Calculated properties

## MnCd2 (space group Immm)
r²SCAN results
volume: 19.2 A^3/atom

## NaRa4CuO4(CO3)2 (space group I-42m)
r²SCAN results
Vzz at the Cu nucleus: -8.85 ×10²¹ V/m²
EFG asymmetry (Cu): 0.00
unsigned quadrupole coupling constant (QCC) of Cu: 47.1 MHz
highest Cu NQR frequency: 23.6 MHz
Vzz at the C nucleus: 3.00 ×10²¹ V/m²
EFG asymmetry (C): 0.15